Computed values

MoO₁₈Sr₆V₅ (space group P3̄m1, trigonal), wavelength: 633, thickness: 10 / r2SCAN, for the best-conducting or the mean polarisation (remark: above a zero of ε1 at 0.26 eV that is too damped to count) / lowest plasmon resonance energy (max-conductivity or avg. polarization) 1.86 eV
Hf₄MgN₅ (space group I4/m, tetragonal) / r2SCAN, for the best-conducting or the mean polarisation / lowest plasmon resonance energy (max-conductivity or avg. polarization) 3.04 eV
CaTe₄Y₃ (space group Pm3̄m, cubic) / r2SCAN+rVV10, for the best-conducting or the mean polarisation / lowest plasmon resonance energy (max-conductivity or avg. polarization) 2.03 eV
C₄Hf₄Zr (space group P1̄, triclinic) / r2SCAN, for the best-conducting or the mean polarisation (remark: above a zero of ε1 at 0.82 eV that is too damped to count) / lowest plasmon resonance energy (max-conductivity or avg. polarization) 20.03 eV
Sn5SbTe4 (space group I4/mmm) / r2SCAN+rVV10, for the best-conducting or the mean polarisation (remark: above a zero of ε1 at 0.38 eV that is too damped to count) / lowest plasmon resonance energy (max-conductivity or avg. polarization) 14.85 eV